Calculated properties

- rock-salt TaC (Fm-3m): HSE12s unit cell volume 87.69 Å³, number of atoms in the cell 8
- Mg11HgB18O39 (P3m1): r²SCAN unit cell volume (Z = 1) 634.8 Å³
- CaLaGa3S7 (Cmm2): r2SCAN+rVV10 unit cell volume (Z = 4) 1132 Å³, volume per atom 23.58 Å³
- TeO2 (C2/c): PET-MAD-S 1.6+D3(BJ) (machine-learned potential) unit cell volume 182.6 Å³, number of formula units Z 4
- Li3Sb (Immm): GGA-PBEsol unit cell volume 136.8 Å³, number of formula units Z 2
- Cd2Hg3S3Se2 (R3m): r²SCAN unit cell volume (hexagonal axes) 817.3 Å³, number of atoms in the cell 30
- ordered Cs0.25K0.75Cl (R-3m): GGA-PBE unit cell volume (hexagonal axes) 844.3 Å³, number of atoms in the cell 24
- spinel MnFe2O4: GGA-PBEsol unit cell volume 574.6 Å³, number of atoms in the cell 56
- IrS2 (Pnma): optB88-vdW unit cell volume (Z = 8) 413.5 Å³, volume per atom 17.23 Å³
- PdGeSe (Pca21): r2SCAN+rVV10 unit cell volume (Z = 4) 222.0 Å³
- wurtzite AlAs (P63mc): HSEsol unit cell volume (Z = 2) 90.20 Å³
- ordered Sn0.375Si0.625 (Pm): GFN1-xTB (tight binding) unit cell volume (8 atoms) 203.8 Å³